compound; symmetry; system; theory; chemical isomer shift of antimony with respect to InSb [mm/s]; signed quadrupole coupling constant (QCC) of Sb [mm/s]; main component Vzz of the EFG tensor at Sb [×10²¹ V/m²]; EFG asymmetry parameter η at the Sb site
tetragonal lanthanum bismuth antimonide La4BiSb2; I-42d; 121Sb Mössbauer spectrum; r2SCAN+rVV10; 1.27; -3.16; 7.22; 0.25
tetragonal titanium ruthenium palladium antimonide Ti2RuPdSb2; I-42d; 121Sb Mössbauer spectrum; DFT-r2SCAN; 2.51; 2.33; -5.30; 0.85